DFT results

Ag3BiFe4O12 [Im-3, no. 204] was studied in DFT (r2SCAN), where its conventional cell volume equals 433.2 Å³ and its number of atoms in the cell equals 40.
Zn2SeTe [R3m, no. 160] was studied in SevenNet-l3i5 (machine-learned potential), where its cell volume (hexagonal axes, 12 atoms) equals 319.6 Å³ and its volume per atom equals 26.64 Å³.
Within PET-MAD-S 1.6 (machine-learned potential), Hf2NbCN [R3m, no. 160] is found to have a cell volume V (hexagonal axes, Z = 3) of 205.1 Å³ and a volume per atom of 13.67 Å³.
Within DFT (r2SCAN), Na3CuO2 [P4_2/mnm, no. 136] is found to have a cell volume V (Z = 4) of 400.3 Å³.
Within DFT-PBEsol, BaNi3Ga2 [P6/mmm, no. 191] is found to have a unit cell volume of 96.36 Å³ and a number of formula units Z of 1.
Within PET-OMAD-S+D3(BJ) (machine-learned potential), Al2TeSe [P3m1] is found to have a unit-cell volume of 207.6 Å³ and a number of formula units Z of 2.
LuAg2 [I4/mmm, no. 139] was studied in HSEsol, where its cell volume V equals 118.6 Å³ and its number of atoms in the cell equals 6.
Within PET-OMat-S (machine-learned potential), Ta3VCr8 [P-4m2] is found to have a conventional cell volume (Z = 1) of 162.6 Å³.
Fe2P2O7 (iron(II) pyrophosphate) [C2/m, no. 12] was studied in GAM, where its volume of the unit cell (Z = 2) equals 252.6 Å³.
Within PET-OMat-S (machine-learned potential), Ca3Cu3Ga6Sn2Si [C2, no. 5] is found to have a volume of the conventional unit cell (30 atoms) of 604.7 Å³ and a volume per atom of 20.16 Å³.
Within PET-OMAD-S (machine-learned potential), CdZn4Se5 [I-4m2, no. 119] is found to have a unit-cell volume of 468.9 Å³ and a number of formula units Z of 2.
CdNi2O4 [I4_1/amd, no. 141] was studied in r2SCAN+U+rVV10, where its conventional cell volume (Z = 4) equals 304.1 Å³.